1. NaTi6Cr2O13 (R-3): PBE+U cell volume (hexagonal axes) 739.9 Å³, number of formula units Z 3
2. SnAu₄Sr (F4̄3m): PET-OMat-S (machine-learned potential) cell volume 532.6 Å³, number of atoms in the cell 24
3. Mg3CoF8 (Cmmm): MACE-MPA-0 (machine-learned potential) cell volume (24 atoms) 279.5 Å³
4. FeLi₂Si₅O₁₂ (C2): DFT (r2SCAN) cell volume 395.6 Å³, number of atoms in the cell 40
5. cesium auride (Pm3̄m): SevenNet-0 (machine-learned potential) cell volume 83.62 Å³, number of formula units Z 1
6. cubic sodium selenoantimonate (I4̄3m): SevenNet-l3i5+D3(BJ) (machine-learned potential) cell volume 388.5 Å³, number of formula units Z 2, volume per atom 24.28 Å³
7. Ge₄Si₅C₃ (P3m1): PBE+D3(BJ) cell volume 202.9 Å³, number of atoms in the cell 12
8. CdMgO₂ (P4/nmm): DFT-PBEsol cell volume 91.04 Å³, number of formula units Z 2
9. InBi₃Te₆ (Cmc2₁): DFT-PBEsol cell volume (40 atoms) 1377 Å³
10. Heusler SnPd₂Mn: optB86b-vdW cell volume (16 atoms) 257.6 Å³, volume per atom 16.10 Å³
11. Ag₅ZrLu₄ (P4/mmm): hybrid DFT (HSE06) cell volume 223.4 Å³, number of atoms in the cell 10
12. HgAuBr3 (Cc): r²SCAN+rVV10 cell volume (20 atoms) 595.8 Å³
13. NiTeSe (P3m1): PW91 cell volume 61.84 Å³, number of atoms in the cell 3
14. B1 zirconium nitride: PET-OMat-S (machine-learned potential) cell volume 97.07 Å³, number of atoms in the cell 8
15. Pb2SiO4 (R3): DFT (r2SCAN) cell volume (hexagonal axes, 21 atoms) 395.4 Å³
16. NbLi₄O₄ (I4/m): PET-OMat-S (machine-learned potential) cell volume 198.0 Å³, number of formula units Z 2
17. GaAuS₂ (I4̄2d): DFT (r2SCAN) cell volume (Z = 4) 338.4 Å³
18. NbScN₂Cl₂ (P6̄m2): MACE-MPA-0 (machine-learned potential) cell volume 107.7 Å³, number of atoms in the cell 6
19. Pt2Si (I4/mmm): HISS cell volume (6 atoms) 90.90 Å³
20. LuCaSeS (P4mm): DFT-PBEsol cell volume 171.5 Å³, number of formula units Z 2
21. Ni₃IrSi₄ (Pm): GFN1-xTB (tight binding) (remark: doubtful: it relaxed to a cell whose proportions differ from the given one's by over 8%) cell volume (8 atoms) 113.8 Å³
22. Al2TaNbN4O2 (P1): SevenNet-l3i5+D3(BJ) (machine-learned potential) cell volume 164.1 Å³, number of formula units Z 1, volume per atom 16.41 Å³
23. Cu₃AgCo₂ (P4/mmm): DFT-PBEsol cell volume 71.90 Å³, number of formula units Z 1
24. Ta₂Sr₇O₁₂ (P2/c): r²SCANh cell volume (42 atoms) 650.2 Å³, volume per atom 15.48 Å³
25. Zn2Fe3CrO8 (R-3m): r²SCAN+U cell volume (hexagonal axes) 447.3 Å³, number of atoms in the cell 42
26. Po₂O₇S (Pmn2₁): DFT (r2SCAN) cell volume 279.4 Å³, number of atoms in the cell 20
27. BaCu2O4 (Fmmm): r²SCAN+U cell volume (28 atoms) 438.5 Å³
28. Zr2Nb2C3 (C2/m): DFT (r2SCAN) cell volume (14 atoms) 193.1 Å³
29. PtHgCl₆ (C2/m): vdW-DF cell volume 431.4 Å³, number of atoms in the cell 16
30. Pu₃BaK₄O₁₂ (Im3̄m): DFT (r2SCAN) cell volume 666.0 Å³, number of atoms in the cell 40
31. FeNi2 (Immm): DFT (r2SCAN) cell volume (Z = 2) 65.70 Å³, volume per atom 10.95 Å³
32. CdZnMg₄O₆ (Pm): vdW-DF cell volume (Z = 1) 129.9 Å³